DFT results

formula  symmetry  case  functional  remark  result
S₃Sn₂  P2₁/m  electron carriers  HSE06 with spin–orbit coupling  -  Seebeck coefficient at 600 K (doping 1e+18 per cm³) -606 μV/K; Seebeck coefficient at 600 K (doping 1e+19 per cm³) -410 μV/K; Seebeck coefficient at 600 K (doping 1e+20 per cm³) -224 μV/K; Seebeck coefficient at 600 K (doping 1e+21 per cm³) -91 μV/K
Ca₂HN  Fd3̄m  holes  r²SCAN with spin–orbit coupling  The holes are so heavy that they may hop rather than move in bands, which the calculation assumes  Seebeck coefficient at 600 K (doping 1e+18 per cm³) 850 μV/K; Seebeck coefficient at 600 K (doping 1e+19 per cm³) 652 μV/K; Seebeck coefficient at 600 K (doping 1e+20 per cm³) 454 μV/K; Seebeck coefficient at 600 K (doping 1e+21 per cm³) 259 μV/K
laurite (RuS₂)  -  holes  r²SCAN with spin–orbit coupling  The undoped crystal's own electrons and holes change the coefficient by 10 μV/K or more up to 10¹⁸ per cm³ at 600 K and up to 10¹⁹ at 900 K, and the second set's often at heavier doping and lower temperature too. Those values, of which some even have their sign reversed, hang on the gap, and on giving electrons and holes the same relaxation time. r2SCAN usually makes a gap too narrow. HSE06 gives these bands a gap of 1.72 eV  Seebeck coefficient at 600 K (doping 1e+18 per cm³) 836 μV/K; Seebeck coefficient at 600 K (doping 1e+19 per cm³) 672 μV/K; Seebeck coefficient at 600 K (doping 1e+20 per cm³) 475 μV/K; Seebeck coefficient at 600 K (doping 1e+21 per cm³) 281 μV/K
Ag₂Mo₃O₁₆Te₃  C2  holes  r²SCAN with spin–orbit coupling  The holes are so heavy that they may hop rather than move in bands, which the calculation assumes  Seebeck coefficient at 600 K (doping 1e+18 per cm³) 750 μV/K; Seebeck coefficient at 600 K (doping 1e+19 per cm³) 552 μV/K; Seebeck coefficient at 600 K (doping 1e+20 per cm³) 354 μV/K; Seebeck coefficient at 600 K (doping 1e+21 per cm³) 156 μV/K
BaTa2O3(AsO4)2  R-3m  electrons  r²SCAN with spin–orbit coupling  -  Seebeck coefficient at 600 K (doping 1e+18 per cm³) -581 μV/K; Seebeck coefficient at 600 K (doping 1e+19 per cm³) -383 μV/K; Seebeck coefficient at 600 K (doping 1e+20 per cm³) -190 μV/K; Seebeck coefficient at 600 K (doping 1e+21 per cm³) -94 μV/K
BiInO₃  Pna2₁  electron carriers  HSE06 with spin–orbit coupling  -  Seebeck coefficient at 600 K (doping 1e+18 per cm³) -735 μV/K; Seebeck coefficient at 600 K (doping 1e+19 per cm³) -537 μV/K; Seebeck coefficient at 600 K (doping 1e+20 per cm³) -340 μV/K; Seebeck coefficient at 600 K (doping 1e+21 per cm³) -151 μV/K
ordered Mg₀.₂Cd₀.₈Se  R3m  electron carriers  HSE06 with spin–orbit coupling  -  Seebeck coefficient at 600 K (doping 1e+18 per cm³) -328 μV/K; Seebeck coefficient at 600 K (doping 1e+19 per cm³) -149 μV/K; Seebeck coefficient at 600 K (doping 1e+20 per cm³) -41 μV/K
α-BLi₃O₃  -  electron carriers  r²SCAN with spin–orbit coupling  -  Seebeck coefficient at 600 K (doping 1e+18 per cm³) -543 μV/K; Seebeck coefficient at 600 K (doping 1e+19 per cm³) -347 μV/K; Seebeck coefficient at 600 K (doping 1e+20 per cm³) -164 μV/K